r2SCAN run on CuAlSiSe4 in I-4 finished: rms displacement along one axis at 298 K (Cu) = 0.128 Å, rms displacement along one axis at 298 K (Al) = 0.099 Å, rms displacement along one axis at 298 K (Si) = 0.094 Å, rms displacement along one axis at 298 K (Se) = 0.100 Å
r2SCAN run on cubic NbFe3 in Fm-3m finished: site moments (Nb) = -0.65 μB
rev-vdW-DF2 run on orthorhombic ZrSc2Pt3Pd3In3 in Imm2, (100)-plane biaxial strain: +2% finished: density of states within about 0.4 eV of the Fermi level = 0.539 states/eV per atom
the RPA on a second structure type (on r²SCAN's orbitals) run on NbCoSn half-Heusler finished: relative energy of the ZrBeSi-type form by the RPA = 245 meV per atom
r²SCAN+rVV10 run on cubic magnesium oxide (100)/orthorhombic lithium phosphate (101) finished: work of separation = 0.769 J/m², shortest distance across = 1.93 Å, interface dipole = -0.0737 eV
r²SCAN+SOC run on tetragonal FePd5Au4 in P4/mmm finished: magnetic anisotropy constant = -0.82 MJ/m³, magnetic anisotropy energy = -0.80 meV per magnetic atom
r2SCAN run on orthorhombic Ca2GeN in Cmcm finished: elastic constant (C55) = 38.8 GPa
r²SCAN+rVV10 run on monoclinic Rb3AcU2Te6 in C2/m finished: effective density of valence states at 300 K = 8.3e+20 per cm³, distance to the next valence band of its spin = 0.00 eV, distance to the valence top of the other spin = 1.51 eV